r²SCAN gives tetragonal PdPb2 [I4/mcm, tetragonal] a conventional cell volume of 284.6 Å³ and a number of formula units Z of 4.
HSE gives trigonal Pd2Sn3 [P-3m1, trigonal] a unit cell volume (Z = 1) of 107.0 Å³ and a volume per atom of 21.39 Å³.
GGA-PBE predicts that SrCo4Pb2 [Fmmm] has a unit cell volume of 1079 Å³, a number of atoms in the cell of 56 and a volume per atom of 19.27 Å³.
GGA-PBEsol gives tetragonal CoPtNiAl3 [P4mm, tetragonal] a unit cell volume of 74.55 Å³ and a number of formula units Z of 1.